Calculated properties

* hexagonal BaF₂: DFT (r2SCAN) E_hull 95 meV/atom, cohesion energy 5.35 eV atom⁻¹, density 5.77 g/cm³ [lab value: BaF2 (Fm-3m): cohesive energy 367.4 kcal/mol; BaF2 (fluorite, Fm-3m): density 4.88 g/cm³ (single crystal, theoretical (X-ray) density)]
* Ag₅MgSr (I4̄m2): DFT (r2SCAN) bulk modulus 66 GPa
* PtCu₄O₅ (P2/m): DFT (r2SCAN) stiffness coefficient c44 16.7 GPa, stiffness coefficient c55 102 GPa, stiffness coefficient c66 18.7 GPa, stiffness coefficient c15 1.4 GPa, stiffness coefficient c25 12.2 GPa, stiffness coefficient c35 -1.7 GPa
* RuScNi₂O₆(101̄4) surface (R3): r²SCAN+U (remark: may be polar) γ_surf 1.5 J m-2
* Zn₄HfMg₃ (I4/mmm): DFT (r2SCAN) spectral position of the reflectivity minimum 480 nm, reflectivity at the dip wavelength 56 %
* HfK₂H₆ (P6̄2m), hafnium antisite on the potassium site: r²SCAN with HSE06 band edges zero-phonon line for hole capture in charge state +2 2.61 eV, E_rel (h⁺ capture at q = +2) 0.46 eV, average phonon energy ⟨ħω⟩ for hole trapping at a defect of charge +2 137 meV, classical barrier for nonradiative hole capture in charge state +2 2.51 eV, peak emission energy E_em for hole capture at charge +2 (if radiative) 2.15 eV, PL FWHM (300 K, hole capture, initial charge +2) 0.59 eV
* K₃Ge(OH)S₃·H₂O (P1̄), aluminum dopant on a germanium site: hybrid DFT (HSE06) (remark: further charges may be stable) (0/-) defect level above the top of the valence band 1.06 eV, (0/-) defect level below the bottom of the conduction band 3.21 eV
* Al3O3N (R-3m): DFT (r2SCAN) K/μ 1.56, v_l 10.8 km/s, shear sound velocity 6.33 km/s, average sound speed v_avg 7.02 km/s, Debye temp. 1002 K, κ_ph,min 3.0 W/mK